Calculated properties

r²SCAN predicts that Si39C41 (C2, monoclinic) has a volume of the conventional unit cell (Z = 2) of 1634 Å³.

PBE+D3(BJ) gives CdI2-type HfSe2 a unit cell volume (Z = 1) of 72.53 Å³ and a volume per atom of 24.18 Å³.